First-principles data

With r2SCANh, we obtain for hexagonal ZnCsAs [#187] a conventional cell volume (Z = 1) of 91.84 Å³.
Calculations on GeW6Mo12Se36 [P-3m1] with r2SCAN+rVV10 yield a conventional cell volume (Z = 1) of 1163 Å³ and a volume per atom of 21.14 Å³.
With GGA-PBEsol, we obtain for α-zirconium monosilicide [#62] a conventional cell volume (8 atoms) of 138.3 Å³ and a volume per atom of 17.28 Å³.
With HISS, we obtain for tetragonal CdGa<sub>3</sub>Ba [#107] a conventional cell volume of 239.2 Å³, a number of atoms in the cell of 10 and a volume per atom of 23.92 Å³.
With HSE06, we obtain for triclinic Ca<sub>3</sub>V<sub>12</sub>O<sub>32</sub>B [#1] a conventional cell volume (48 atoms) of 651.8 Å³.
With HSE03, we obtain for TaNbSiGe [Pmm2] a conventional cell volume (4 atoms) of 65.21 Å³.
With GGA-PBEsol, we obtain for rhombohedral Al<sub>7</sub>As<sub>4</sub>Sb<sub>3</sub> [#160] a conventional cell volume (hexagonal axes) of 1070 Å³ and a number of formula units Z of 3.
Calculations on orthorhombic GaAlV<sub>4</sub> [#65] with OFR2 yield a conventional cell volume of 164.1 Å³ and a number of atoms in the cell of 12.
With MACE-MPA-0 (machine-learned potential), we obtain for K2TaRuO6 [Fm-3m] a conventional cell volume (Z = 4) of 506.7 Å³.
Calculations on hexagonal La<sub>2</sub>RbCsO<sub>4</sub> [#187] with MACE-MPA-0 (machine-learned potential) yield a conventional cell volume of 167.3 Å³ and a number of formula units Z of 1.
Calculations on monoclinic SnMg<sub>4</sub>SeS<sub>2</sub>Te<sub>2</sub> [#6] with GGA-PBEsol yield a conventional cell volume of 448.7 Å³, a number of atoms in the cell of 20 and a volume per atom of 22.43 Å³.
With GGA-PBE, we obtain for trigonal HgCdPCl [#156] a conventional cell volume of 118.4 Å³, a number of formula units Z of 1 and a volume per atom of 29.61 Å³.
With r2SCAN+U, we obtain for triclinic NiTe<sub>4</sub>O<sub>12</sub> [#1] a conventional cell volume (17 atoms) of 208.8 Å³.
With GGA-PBEsol, we obtain for Ga7N2P5 [R3m] a conventional cell volume (hexagonal axes, Z = 3) of 734.9 Å³.
Calculations on rhombohedral Ga<sub>3</sub>InP<sub>4</sub> [#160] with PET-OMat-S (machine-learned potential) yield a conventional cell volume (hexagonal axes, 24 atoms) of 533.5 Å³.
With r2SCAN+rVV10, we obtain for triclinic PtTe<sub>7</sub>Se<sub>32</sub> [#1] a conventional cell volume of 1222 Å³ and a number of formula units Z of 1.
With GFN1-xTB (tight binding), we obtain for hexagonal WNbS<sub>4</sub> [#187] a conventional cell volume of 100.8 Å³ and a number of formula units Z of 1.
With HSE06, we obtain for Hf3SnO8 [P-43m] a conventional cell volume of 130.4 Å³, a number of formula units Z of 1 and a volume per atom of 10.87 Å³.
Calculations on tetragonal CaLi<sub>2</sub>OTe [#123] with BLYP yield a conventional cell volume of 91.12 Å³ and a number of formula units Z of 1.
Calculations on rhombohedral YKS<sub>2</sub> [#166] with PET-OMat-S+D3(BJ) (machine-learned potential) yield a conventional cell volume (hexagonal axes) of 301.6 Å³ and a number of formula units Z of 3.
With r²SCAN, we obtain for fcc MoH a conventional cell volume of 70.00 Å³ and a number of formula units Z of 4.
With GGA-PBEsol, we obtain for stannite ZnAg<sub>2</sub>GeSe<sub>4</sub> a conventional cell volume of 387.7 Å³ and a number of atoms in the cell of 16.
Calculations on cubic GaV<sub>3</sub>C [#221] with PET-OMat-S (machine-learned potential) yield a conventional cell volume of 62.94 Å³ and a number of atoms in the cell of 5.
Calculations on cubic Ni<sub>6</sub>FePt [#225] with PET-OMat-S (machine-learned potential) yield a conventional cell volume (32 atoms) of 371.7 Å³ and a volume per atom of 11.62 Å³.